First-principles data

Compound, Space group, Case, Functional, ε∞ (scissor-corrected to the HSE06 gap), Static dielectric constant with the band gap corrected to the HSE06 value
Cd2SiO4, Fd-3m, carriers: electrons, "PBEsol, with the gap widened to HSE06's", 3.8, 10.9
NaTaSe2, P63/mmc, carriers: electrons, "PBEsol, with the gap widened to HSE06's", 10.6, 12.3